DFT results

r2SCAN+rVV10 predicts that SrPd2(100) on top of MgS(100) (remark: this method failed a lab check: work of separation) has a work of separation of 1.05 J/m².
DFT (r2SCAN) predicts that Sr2Rh5Zn12 [R-3m] has an absorption of a small sphere in water (400 to 700 nm) of 19 μm²/μm³ and an absorption of a small sphere in water (700 to 1350 nm) of 5.3 μm²/μm³.
DFT (r2SCAN) gives Mg4Ni [I4/m] a mean Bader basin volume (Mg) of 10.5 Å³ and a mean Bader basin volume (Ni) of 51.1 Å³.
r2SCAN+rVV10 predicts that a-Ta0.54Al0.29Ti0.17O2.125 (remark: a learned potential made the glass; this method failed its lab check; its conductivities tend to be low) has a Allen-Feldman thermal conductivity at 300 K of 0.768 W/(m K) and a thermal diffusivity at 300 K of 0.335 mm²/s.
strained cells' stresses (r2SCAN) gives AgMg2InS4 [Pmn2_1] (temperature: 600, bands: hse06, carriers: electrons, doping: 19) a longitudinal modulus, as AMSET was given it of 82 GPa.
DFT (r2SCAN) gives Mo2MnGaN [P4/mmm] a mean Bader basin volume (Mo) of 15.2 Å³, a mean Bader basin volume (Mn) of 10.9 Å³, a mean Bader basin volume (Ga) of 15.6 Å³ and a mean Bader basin volume (N) of 8.4 Å³.
DFT (PBEsol) predicts that Sr2CaBN3 [P4/mmm] has a formation energy of -1.1 eV per atom.
DFT (r2SCAN) gives Y2Au4CdIn [P4/mmm] a mean Bader charge (Y) of 1.80 e, a mean Bader charge (Au) of -1.07 e, a mean Bader charge (Cd) of 0.30 e and a mean Bader charge (In) of 0.40 e.
AMSET (on r2SCAN's bands) gives SbAsSe3 [P2_1/c] (wavelength: 430, thickness: 500, diameter: 20, bias: 1.2, gap: HSE06, bands: semilocal) a mobility of electrons in the photodiode of 16.6 cm²/(V s) and a mobility of holes in the photodiode of 45.7 cm²/(V s).
hybrid DFT (HSE06) gives the UH8C14O6(111) surface [C2/m] (outermost layer O, subsurface H, from the bulk band edges) a surface electron affinity of 4.2 eV.
WC gives Y3CoZn2 [P4/mmm] (at 3 gigapascals) a spin polarisation near the Fermi level of -10.77 % and a largest spin moment on one atom of 0.698 μB.
DFT (r2SCAN) gives the ThAu2(10-10) surface [P6/mmm] (outermost layer a half-occupied layer of Au, subsurface Au) a work function of 4.4 eV.